DFT results

| Compound | Symmetry | Functional | Result |
|---|---|---|---|
| CsKCeS3 | C2/c | r2SCAN+rVV10 | mean Bader effective charge Q$_{B}$ of Cs 0.82 e; mean Bader effective charge Q$_{B}$ of K 0.81 e; mean Bader effective charge Q$_{B}$ of Ce 1.92 e; mean Bader effective charge Q$_{B}$ of S -1.18 e |
| Ba2Cr2Ti4O13 | C2/m | r2SCAN+U | mean Bader effective charge Q$_{B}$ of Ba 1.64 e; mean Bader effective charge Q$_{B}$ of Cr 1.87 e; mean Bader effective charge Q$_{B}$ of Ti 2.34 e; mean Bader effective charge Q$_{B}$ of O -1.26 e |